formula & symmetry & system & theory & surface ionization energy [eV] \\
\hline
Au$_{5}$Rb$_{7}$O$_{2}$(100) & Immm & top layer Au5Rb7O2, then Au5Rb7O2, from the bulk band edges & r2SCAN meta-GGA & 3.11 \\